Simulation summary

VFePd4 in Pmmm was studied in DFT-r2SCAN, where its formation energy relative to the convex hull equals 32 meV atom⁻¹, its cohesive energy Ec equals 4.51 eV per atom, its N(EF) equals 0.67 per eV per atom, its unenhanced Sommerfeld coefficient γ equals 9.48 mJ/(mol K²) and its mass per unit volume equals 10.3 g cm⁻³.

Within DFT-r2SCAN, MgAg6Al3 in P2_1/m is found to have a formation energy relative to the convex hull of 27 meV atom⁻¹, a cohesive energy Ec of 3.04 eV per atom, a N(EF) of 0.22 per eV per atom, an unenhanced Sommerfeld coefficient γ of 5.2 mJ/(mol K²) and a mass per unit volume of 7.49 g cm⁻³.

ScZrPd2Zn2 in P-3m1 was studied in DFT-r2SCAN, where its formation energy relative to the convex hull equals 58 meV atom⁻¹, its cohesive energy Ec equals 4.09 eV per atom, its N(EF) equals 0.61 per eV per atom, its unenhanced Sommerfeld coefficient γ equals 8.64 mJ/(mol K²) and its mass per unit volume equals 7.87 g cm⁻³.

Within r2SCAN+rVV10, Rb3Pa2NpTe6 in C2/m is found to have a formation energy relative to the convex hull of 19 meV atom⁻¹, a cohesive energy Ec of 4.24 eV per atom, a N(EF) of 0.38 per eV per atom, an unenhanced Sommerfeld coefficient γ of 10.8 mJ/(mol K²), a mass per unit volume of 6.33 g cm⁻³ and a DFT+SOC formation energy of -1.199 eV per atom.

Within DFT-r2SCAN, Ni5Cu2Sn in I4/mmm is found to have a formation energy relative to the convex hull of 47 meV atom⁻¹, a cohesive energy Ec of 4.31 eV per atom, a N(EF) of 0.78 per eV per atom, an unenhanced Sommerfeld coefficient γ of 14.80 mJ/(mol K²), a mass per unit volume of 9.53 g cm⁻³ and a DFT+SOC formation energy of -0.021 eV per atom.

YIrCuGe2 in I-4m2 was studied in DFT-r2SCAN, where its formation energy relative to the convex hull equals 88 meV atom⁻¹, its cohesive energy Ec equals 5.19 eV per atom, its N(EF) equals 0.68 per eV per atom, its unenhanced Sommerfeld coefficient γ equals 8.05 mJ/(mol K²), its mass per unit volume equals 9.41 g cm⁻³ and its DFT+SOC formation energy equals -0.608 eV per atom.

Within r2SCAN+rVV10, La6BiAs2Se3 in C2/m is found to have a formation energy relative to the convex hull of 26 meV atom⁻¹, a cohesive energy Ec of 5.49 eV per atom, a N(EF) of 0.40 per eV per atom, an unenhanced Sommerfeld coefficient γ of 11.2 mJ/(mol K²), a mass per unit volume of 6.61 g cm⁻³ and a DFT+SOC formation energy of -1.979 eV per atom.

MnRh4Zn3 in Pmmm was studied in DFT-r2SCAN, where its formation energy relative to the convex hull equals 7 meV atom⁻¹, its cohesive energy Ec equals 4.12 eV per atom, its N(EF) equals 0.55 per eV per atom, its unenhanced Sommerfeld coefficient γ equals 10.32 mJ/(mol K²) and its mass per unit volume equals 10.27 g cm⁻³.

MgNiGa5 in P4/mmm was studied in DFT-r2SCAN, where its formation energy relative to the convex hull equals 77 meV atom⁻¹, its cohesive energy Ec equals 3.09 eV per atom, its N(EF) equals 0.30 per eV per atom, its unenhanced Sommerfeld coefficient γ equals 4.97 mJ/(mol K²) and its mass per unit volume equals 6.31 g cm⁻³.

Within DFT-r2SCAN, La3IrPd2Sn3 in P-62m is found to have a formation energy relative to the convex hull of 0.0 meV atom⁻¹, a cohesive energy Ec of 5.07 eV per atom, a N(EF) of 0.34 per eV per atom, an unenhanced Sommerfeld coefficient γ of 7.29 mJ/(mol K²), a mass per unit volume of 9.16 g cm⁻³ and a DFT+SOC formation energy of -0.969 eV per atom.

Ba2CaPt4In3 in P-4m2 was studied in DFT-r2SCAN, where its formation energy relative to the convex hull equals 62 meV atom⁻¹, its cohesive energy Ec equals 4.42 eV per atom, its N(EF) equals 0.55 per eV per atom, its unenhanced Sommerfeld coefficient γ equals 13.0 mJ/(mol K²), its mass per unit volume equals 9.43 g cm⁻³ and its DFT+SOC formation energy equals -0.778 eV per atom.

Within DFT-r2SCAN, AuSc3N2 in P6_3/mmc is found to have a formation energy relative to the convex hull of 116 meV atom⁻¹, a cohesive energy Ec of 5.80 eV per atom, a N(EF) of 0.42 per eV per atom, an unenhanced Sommerfeld coefficient γ of 5.88 mJ/(mol K²), a mass per unit volume of 6.98 g cm⁻³ and a DFT+SOC formation energy of -1.629 eV per atom.

Li3AmP2 in P-3m1 was studied in DFT-r2SCAN, where its formation energy relative to the convex hull equals 0.0 meV atom⁻¹, its cohesive energy Ec equals 3.29 eV per atom, its N(EF) equals 0.51 per eV per atom, its unenhanced Sommerfeld coefficient γ equals 7.14 mJ/(mol K²), its mass per unit volume equals 5.41 g cm⁻³ and its DFT+SOC formation energy equals -1.019 eV per atom.

Within r2SCAN+rVV10, La2PtTe in R-3m is found to have a formation energy relative to the convex hull of 34 meV atom⁻¹, a cohesive energy Ec of 5.78 eV per atom, a N(EF) of 0.41 per eV per atom, an unenhanced Sommerfeld coefficient γ of 3.84 mJ/(mol K²), a mass per unit volume of 8.11 g cm⁻³ and a DFT+SOC formation energy of -1.491 eV per atom.

Zr5Fe4Au in P4/mmm was studied in DFT-r2SCAN, where its formation energy relative to the convex hull equals 125 meV atom⁻¹, its cohesive energy Ec equals 5.20 eV per atom, its N(EF) equals 0.75 per eV per atom, its unenhanced Sommerfeld coefficient γ equals 17.6 mJ/(mol K²), its mass per unit volume equals 8.38 g cm⁻³ and its DFT+SOC formation energy equals -0.153 eV per atom.

ZrFe4Ag in F-43m was studied in DFT-r2SCAN, where its formation energy relative to the convex hull equals 108 meV atom⁻¹, its cohesive energy Ec equals 4.54 eV per atom, its N(EF) equals 0.30 per eV per atom, its unenhanced Sommerfeld coefficient γ equals 4.26 mJ/(mol K²) and its mass per unit volume equals 8.18 g cm⁻³.

Ca3PtGa3Sn2 in P-62m was studied in DFT-r2SCAN, where its formation energy relative to the convex hull equals 61 meV atom⁻¹, its cohesive energy Ec equals 3.69 eV per atom, its N(EF) equals 0.25 per eV per atom, its unenhanced Sommerfeld coefficient γ equals 5.40 mJ/(mol K²), its mass per unit volume equals 6.25 g cm⁻³ and its DFT+SOC formation energy equals -0.686 eV per atom.

Within DFT-r2SCAN, ScNi in Pnma is found to have a formation energy relative to the convex hull of 20 meV atom⁻¹, a cohesive energy Ec of 4.79 eV per atom, a N(EF) of 0.70 per eV per atom, an unenhanced Sommerfeld coefficient γ of 3.28 mJ/(mol K²) and a mass per unit volume of 5.28 g cm⁻³.

Within DFT-r2SCAN, Sc2PtGe in P2_1/m is found to have a formation energy relative to the convex hull of 0.0 meV atom⁻¹, a cohesive energy Ec of 5.55 eV per atom, a N(EF) of 0.12 per eV per atom, an unenhanced Sommerfeld coefficient γ of 1.16 mJ/(mol K²), a mass per unit volume of 7.78 g cm⁻³ and a DFT+SOC formation energy of -1.133 eV per atom.

Al2SbO6 in P4_2/mnm was studied in DFT-r2SCAN, where its formation energy relative to the convex hull equals 108 meV atom⁻¹, its cohesive energy Ec equals 5.33 eV per atom, its N(EF) equals 0.41 per eV per atom, its unenhanced Sommerfeld coefficient γ equals 8.73 mJ/(mol K²), its mass per unit volume equals 5.09 g cm⁻³ and its DFT+SOC formation energy equals -2.351 eV per atom.

Ca2Mg3Ir2 in C2/m was studied in DFT-r2SCAN, where its formation energy relative to the convex hull equals 34 meV atom⁻¹, its cohesive energy Ec equals 3.73 eV per atom, its N(EF) equals 0.40 per eV per atom, its unenhanced Sommerfeld coefficient γ equals 6.58 mJ/(mol K²), its mass per unit volume equals 5.92 g cm⁻³ and its DFT+SOC formation energy equals -0.348 eV per atom.

Within DFT-r2SCAN, Ca4MgRh in C2/c is found to have a formation energy relative to the convex hull of 29 meV atom⁻¹, a cohesive energy Ec of 2.79 eV per atom, a N(EF) of 0.64 per eV per atom, an unenhanced Sommerfeld coefficient γ of 9.12 mJ/(mol K²) and a mass per unit volume of 2.53 g cm⁻³.

Within DFT-r2SCAN, Cu3Au4 in I4/mmm is found to have a formation energy relative to the convex hull of 22 meV atom⁻¹, a cohesive energy Ec of 3.65 eV per atom, a N(EF) of 0.28 per eV per atom, an unenhanced Sommerfeld coefficient γ of 4.62 mJ/(mol K²), a mass per unit volume of 15.52 g cm⁻³ and a DFT+SOC formation energy of -0.033 eV per atom.

Zr3NbPd12 in P4/mmm was studied in DFT-r2SCAN, where its formation energy relative to the convex hull equals 62 meV atom⁻¹, its cohesive energy Ec equals 5.23 eV per atom, its N(EF) equals 0.39 per eV per atom, its unenhanced Sommerfeld coefficient γ equals 14.7 mJ/(mol K²) and its mass per unit volume equals 10.76 g cm⁻³.